## TiNi<sub>3</sub> (P2<sub>1</sub>/m)
r2SCAN meta-GGA results
cell volume: 183.8 Å³
number of atoms in the cell: 16
volume per atom: 11.49 Å³

## HfZrO4 (P21/m)
r2SCAN meta-GGA results
unit cell volume (12 atoms): 139.6 Å³

## Sr5Pd2Sn (I4/mcm)
r2SCAN meta-GGA results
volume of the unit cell: 1068 Å³
number of formula units Z: 4

## CsAcSeTe (R3m)
r2SCAN meta-GGA results
unit cell volume (hexagonal axes, 12 atoms): 512.1 Å³

## Pb<sub>2</sub>C (I-4m2)
DFT (PBEsol) results
volume of the conventional unit cell (12 atoms): 292.6 Å³
volume per atom: 24.39 Å³

## Ag₂SrSiTe₄ (I222)
r2SCAN meta-GGA results
volume of the unit cell: 496.0 Å³
number of formula units Z: 2

## Mg<sub>2</sub>Hf<sub>2</sub>Pd (I4/mmm)
DFT (PBEsol) results
unit cell volume (10 atoms): 199.0 Å³
volume per atom: 19.90 Å³

## SmYbS3 (Cmcm)
r2SCAN meta-GGA results
volume of the conventional unit cell (Z = 4): 457.2 Å³

## NdInOSe<sub>2</sub> (P4/nmm)
DFT (PBEsol) results
unit cell volume (10 atoms): 211.1 Å³

## Ag2GeTe3 (Cm)
PET-OMat-S (machine-learned potential) results
cell volume (12 atoms): 387.5 Å³

## AuGe (P6<sub>3</sub>/mmc)
r2SCAN meta-GGA results
unit cell volume (4 atoms): 78.56 Å³

## NdRh₂Sn₄ (Pnma)
r2SCAN meta-GGA results
volume of the conventional unit cell (Z = 4): 600.0 Å³